Computed values

When Ca3Mg2Ag6 (Im-3m) is calculated with r2SCAN, the reflectance (λ = 450 nm) is 72 %, the reflectance (λ = 550 nm) is 74 %, the reflectance (λ = 633 nm) is 80 % and the reflectance (λ = 650 nm) is 81 %.
When RhPtCuIn (F4̄3m, #216) is calculated with r2SCAN, the reflectance (λ = 450 nm) is 51 %, the reflectance (λ = 550 nm) is 52 %, the reflectance (λ = 633 nm) is 56 % and the reflectance (λ = 650 nm) is 57 %.
When Y₃Au₂Ga₃ (Cmcm, #63) is calculated with r2SCAN, the reflectance (λ = 450 nm) is 40 %, the reflectance (λ = 550 nm) is 46 %, the reflectance (λ = 633 nm) is 53 % and the reflectance (λ = 650 nm) is 54 %.
We ran r2SCAN on Mg₂ZrNb₃N₆ (C2/m, #12) and found that its reflectance (λ = 450 nm) is 37 %, its reflectance (λ = 550 nm) is 45 %, its reflectance (λ = 633 nm) is 52 % and its reflectance (λ = 650 nm) is 52 %.
We ran r2SCAN on LaScP (P4/nmm, #129) and found that its reflectance (λ = 450 nm) is 31 %, its reflectance (λ = 550 nm) is 39 %, its reflectance (λ = 633 nm) is 41 % and its reflectance (λ = 650 nm) is 41 %.
When CaAuP (P6₃/mmc, #194) is calculated with r2SCAN, the reflectance (λ = 450 nm) is 43 %, the reflectance (λ = 550 nm) is 48 %, the reflectance (λ = 633 nm) is 48 % and the reflectance (λ = 650 nm) is 46 %.
We ran r2SCAN on YGeSe (I4/mmm, #139) and found that its reflectance (λ = 450 nm) is 32 %, its reflectance (λ = 550 nm) is 42 %, its reflectance (λ = 633 nm) is 53 % and its reflectance (λ = 650 nm) is 54 %.
When Pd2AgTl (P4/mmm) is calculated with r2SCAN, the reflectance (λ = 450 nm) is 56 %, the reflectance (λ = 550 nm) is 64 %, the reflectance (λ = 633 nm) is 63 % and the reflectance (λ = 650 nm) is 63 %.
When Hg₂Tl₆Te₃ (P1̄, #2) is calculated with r2SCAN+rVV10, the reflectance (λ = 450 nm) is 58 %, the reflectance (λ = 550 nm) is 55 %, the reflectance (λ = 633 nm) is 55 % and the reflectance (λ = 650 nm) is 55 %.
When MgZr₄Co₅ (P4/mmm, #123) is calculated with r2SCAN, the reflectance (λ = 450 nm) is 50 %, the reflectance (λ = 550 nm) is 49 %, the reflectance (λ = 633 nm) is 48 % and the reflectance (λ = 650 nm) is 48 %.
When Ti₂Ta₂Nb₅ (P1̄, #2) is calculated with r2SCAN, the reflectance (λ = 450 nm) is 50 %, the reflectance (λ = 550 nm) is 49 %, the reflectance (λ = 633 nm) is 56 % and the reflectance (λ = 650 nm) is 59 %.
When Bi₂Pd₃RhO₈ (P1̄, #2) is calculated with r2SCAN, the reflectance (λ = 450 nm) is 29 %, the reflectance (λ = 550 nm) is 28 %, the reflectance (λ = 633 nm) is 28 % and the reflectance (λ = 650 nm) is 28 %.